Computed values

HSE06 run on alpha-ZrI2 (space group P21/m, no. 11), Te_I, site 2e at 0.95 0.25 0.65 finished: (0/-) CTL above the VBM = 0.52 eV, (0/-) CTL below the CBM = 0.13 eV
r²SCAN+rVV10 run on GeS (100) covered by V5Si3 (110) finished: minimum interfacial distance = 2.33 Å, potential step due to the interface dipole = -0.37 eV
r2SCAN run on Sr2AgAu6Ge (space group C2/m) finished: EFG Vzz (Sr) = 0.80 ×10²¹ V/m², EFG asymmetry parameter η at the Sr site = 0.21, absolute value of the nuclear quadrupole coupling constant of strontium = 5.89 MHz, highest Sr NQR frequency = 0.978 MHz, EFG Vzz (Ag) = -12.1 ×10²¹ V/m², EFG asymmetry parameter η at the Ag site = 0.14
r²SCAN+rVV10 run on C15H17N3 (space group P-1, no. 2) finished: volume = 8.7 Å3/atom
r2SCAN run on MgIrGa2 (space group P21/c, no. 14) finished: calculated band-gap energy = 0.10 eV
r2SCAN run on Y2MgC (space group P63/mmc) finished: E_form = -0.30 eV atom⁻¹
PET-OMat-S (machine-learned potential) run on BaMgZrSe4 (space group P4/nbm, no. 125), +2.4% biaxial strain in the (001) plane, other dimensions held finished: strain energy = 5.560 meV/atom, mean in-plane normal stress in the tension-positive convention = 1.062 GPa
r2SCAN run on Sr3Co(CN)3 (space group P63/m, no. 176) finished: electronic dielectric constant = 5.50, ε_ionic = 6.44, optical refractive index = 2.35, optical anisotropy Δn = 0.209, reflectance in the transparent region below the gap = 0.162, optical polarizability = 25.2 Å³ per formula unit
r2SCAN run on Ce2HSe2F (space group P-6m2) finished: net magnetic moment μ = 0.33 Bohr magnetons per atom
r²SCAN+U run on Co10Ge3O16 (space group R-3m, no. 166) finished: width of the fully spin-polarized energy window below the VBM = 0.06 eV, opposite-spin conduction band edge above the CBM = 0.24 eV
r2SCAN run on LaInO3 (space group P21/m, no. 11), at 300 K finished: cubic anharmonicity of the forces at classical thermal amplitudes as a percentage of the harmonic term = 17, four-phonon percentage of the total scattering rate of heat-carrying phonons = 5, percentage of κ_lat carried by phonon coherences = 5
r²SCAN+U run on K2PuCl5 (space group Pnma, no. 62) finished: dNN(Pu–Cl) = 2.75 Å, dNN(K–Cl) = 3.16 Å
SevenNet-0 (machine-learned potential) run on TiW2Sn (space group Ama2, no. 40) (remark: without LO-TO splitting) finished: ω_max(Γ) = 253 cm-1
PBEsol run on Ti2Mn3Al (space group P63/mmc) finished: modulus of rigidity (G) = 83 GPa, E = 220 GPa
r2SCAN run on SrIrGa3Al (space group Pmma) finished: Re εr at 633 nm wavelength = 2.1, optical dielectric constant (imaginary part, 633 nm) = 29
r²SCAN+rVV10 run on a-Si0.69Mg0.31O0.676N0.676 (remark: a learned potential made the glass) finished: Cahill–Pohl κ_min at room temperature = 1.4 W/(m K), high-T Cahill-Watson-Pohl minimum thermal conductivity = 1.9 W/(m K), longitudinal sound speed cL = 8.08 km s⁻¹, transverse elastic wave velocity = 4.66 km s⁻¹